Computed values

- Sn₃SrS₄ [Pm]: a thermal average over PBEsol's bands (fitted to HSE06's, with spin-orbit coupling) hole transport effective mass m*_σ from HSE06 bands 0.404 m_e
- C14H26N4 [P-1]: r2SCAN+rVV10 C11 14.9 GPa, C12 5.5 GPa, C13 10.4 GPa, C22 23.3 GPa, C23 5.7 GPa, C33 24.9 GPa
- ordered ZnSn₀.₅Si₀.₅P₂ [I4̄], carbon incorporated on the phosphorus sublattice, in the growth environment that most promotes this defect: r2SCAN with HSE06 band edges formation energy in the 0 charge state with the Fermi level at the valence band maximum 2.87 eV, formation energy in the -1 charge state with the Fermi level at the valence band maximum 2.91 eV
- ordered Ge₀.₂₅Si₀.₇₅O₂ [P3₂21]: DFT (r2SCAN) static dielectric constant κ 4.8
- Zn₅PtNi₂Mg₂ [P4/mbm]: DFT (r2SCAN) volume 14.3 Å^3/atom
- In₂Sr₃O₆ [I4/mmm]: r2SCAN + SOC undoped a-axis Seebeck coefficient at 900 K -304 μV K⁻¹, Seebeck coefficient along c at zero doping and T = 900 K -878 μV K⁻¹
- MnMg₂O₄ [Cmmm]: r2SCAN+U mean atoms-in-molecules (AIM) basin volume for Mg 4.6 Å^3, mean atoms-in-molecules (AIM) basin volume for Mn 6.6 Å^3, mean atoms-in-molecules (AIM) basin volume for O 14.1 Å^3
- AlNiTi₂ [P4/mmm]: DFT (r2SCAN) Ni local moment 0.23 μB
- BaI₂ (100) contacted by TiC (100): r2SCAN+rVV10 with HSE06 band edges (remark: this method failed a lab check: a barrier's change between two metals on one substrate) φ_Bn 1.54 eV, φ_Bp 2.35 eV
- SrNi2Ti2O7 [Fmm2]: DFT (r2SCAN) mean Ni spin moment together with the spin it induces in its surroundings 1.88 μB
- GaAuV [C2/m]: DFT (r2SCAN) V_zz(Ga) -5.81 ×10²¹ V/m², asymmetry parameter of the electric field gradient at Ga 0.13, magnitude of e²qQ/h at the Ga site 24.0 MHz, highest NQR transition frequency for Ga 12.0 MHz
- Chevrel-phase Mo₆SrS₈: DFT (r2SCAN) formation energy from the elements -1.05 eV/atom
- BaAuInGe2 [I4mm]: DFT (r2SCAN) Re(ε) at 633 nm -1.1, dielectric loss factor ε″ at 633 nm wavelength 10
- Ru₂SrBGe₂ [P4/mmm], barium incorporated on the strontium sublattice, on 1 of 4 sublattice sites: DFT-PBEsol energy of substitution 0.32 eV
- ThLiBr₅ [C2/c]: r2SCAN+rVV10 energy separation ΔE to the next valence band 0.00 eV
- Ti₂Eu₂SrO₇ [I4/mmm]: DFT (r2SCAN) V_zz(Sr) 1.62 ×10²¹ V/m², asymmetry parameter of the electric field gradient at Sr 0.00, magnitude of e²qQ/h at the Sr site 11.9 MHz, highest NQR transition frequency for Sr 1.99 MHz, V_zz(Eu) -14.8 ×10²¹ V/m², asymmetry parameter of the electric field gradient at Eu 0.02
- Ga₂MnF₆ [C2/c]: r2SCAN+U mean Mn spin moment together with the spin it induces in its surroundings 5 μB
- Mo₂Er₅O₁₂ [C2]: r2SCAN+U (remark: 4f levels left out) energy above hull (E_hull) 0.0 meV per atom, calculated density 8.32 g cm⁻³, total magnetic moment μ_tot excluding 4f electrons 0.00 μB per formula unit
- Zr₃Mg [I4/mmm]: r2SCAN+D3(BJ) (remark: doubtful: the average over energy may be far from the value at the Fermi level itself, and can even change the other way) average DOS within approximately ±0.2 eV of the Fermi level 0.749 states/eV per atom
- TaTe2 [R-3m]: r2SCAN+rVV10 interband contribution to ε_2 at 0.5 eV 16, interband contribution to ε_2 at 0.75 eV 11, interband contribution to ε_2 at 1 eV 8.7, interband contribution to ε_2 at 1.25 eV 12, interband contribution to ε_2 at 1.5 eV 11, interband contribution to ε_2 at 2 eV 5.6
- tetragonal perovskite TaNaO₃: DFT (r2SCAN) magnitude of e²qQ/h at the Ta site 43.1 MHz, highest NQR transition frequency for Ta 9.24 MHz
- ordered Hg₀.₈Zn₀.₂S₀.₄Te₀.₆ [R3m]: PBE0 theoretical band gap 0.46 eV
- ordered Mg₀.₅Zn₂.₅Au₂ [C2/m]: DFT (r2SCAN) C11 151 GPa, C12 117 GPa, C13 77.2 GPa, C22 175 GPa, C23 79.6 GPa, C33 132 GPa
- CsTc(PO4)2 [R-3]: DFT (r2SCAN) magnetic moment 0.17 Bohr magnetons per atom
- CsPuP₂O₈ [P3̄]: DFT (r2SCAN) magnetisation μ_0M 0.17 T
- CrB-type IrTh: DFT (r2SCAN) interband contribution to ε_2 at 3 eV 18, interband contribution to ε_2 at 5 eV 12
- Pd₃P₂S₈ (0001) deposited on SrZnO₂ (100), lattice match 2: r2SCAN+rVV10 work of interfacial separation 0.242 J m-2, shortest nearest-neighbor distance across the interface 2.72 Å, dipole potential step across the interface 0.697 eV
- In₂AuNi [P3̄m1]: DFT (r2SCAN) formation energy from the elements -0.22 eV/atom
- AuPtSr₂P₂ [P6̄m2]: DFT (r2SCAN) wavelength of the dip in R(λ) 660 nm, dip reflectance 32 %
- AuKSeS [Pmc2₁]: DFT-PBEsol static dielectric constant κ 10.6
- BaAu2F12 [P1]: r2SCAN+rVV10 C45 4.0 GPa, C46 -0.8 GPa, C56 0.1 GPa
- ordered MgS₀.₂Se₀.₂Te₀.₆ [R3m]: hybrid DFT (HSE06) lowest zone-center optical phonon frequency (negative if imaginary) 29.42 cm⁻¹